Simulation summary

PBEsol predicts that hexagonal Fe2HfO6Sr in P-6m2, #187 has a unit cell volume (10 atoms) of 135.4 Å³.

PET-OMat-S (machine-learned potential) gives trigonal Ga2N3Sb in P3m1, #156 a conventional cell volume of 171.8 Å³ and a number of formula units Z of 2.

SG4 gives monoclinic O5SiSnZn in C2/c, #15 a conventional cell volume of 400.0 Å³ and a number of formula units Z of 4.

r2SCAN gives monoclinic Ge2IrNb2Rh in Pm, #6 a cell volume V of 424.1 Å³ and a number of formula units Z of 4.

TM gives tetragonal CoFeMnPt in I-4m2, #119 (remark: not the ground state) a unit cell volume of 95.12 Å³ and a number of atoms in the cell of 8.

PBEsol gives monoclinic ordered Hf0.5Ti0.5O2 in P21/m, #11 a unit-cell volume (12 atoms) of 126.3 Å³.

PBEsol predicts that SrGeCO in P3m1 has a unit-cell volume of 74.59 Å³ and a number of atoms in the cell of 4.

optB88-vdW predicts that orthorhombic Ni2PdSc9 in Immm, #71 has a volume of the conventional unit cell of 475.1 Å³ and a number of atoms in the cell of 24.